DFT results

* MgSn2I6 (space group P-31m): PET-OMat-S+D3(BJ) (machine-learned potential) volume of the unit cell (Z = 1) 342.6 Å³
* MgPd4Ag4 (space group I4/mmm): r²SCAN volume of the unit cell 289.1 Å³, number of atoms in the cell 18, volume per atom 16.06 Å³
* K2TaBiO6 (space group P4/mmm): PET-OMat-S (machine-learned potential) volume of the unit cell 142.7 Å³, number of formula units Z 1
* Ti6NiAl (space group Pm-3): GGA-PBEsol volume of the unit cell 122.1 Å³, number of atoms in the cell 8, volume per atom 15.26 Å³
* LaCuAs (space group P6_3/mmc): optPBE-vdW volume of the unit cell (Z = 2) 131.9 Å³
* Au2ZnGa2 (space group P-3m1): HSE volume of the unit cell (Z = 1) 89.81 Å³
* Mo3As (space group Pm-3n): GGA-PBEsol volume of the unit cell 118.4 Å³, number of atoms in the cell 8, volume per atom 14.79 Å³
* BaSnN2 (space group R-3m): r²SCAN+rVV10 volume of the unit cell (hexagonal axes, 12 atoms) 189.5 Å³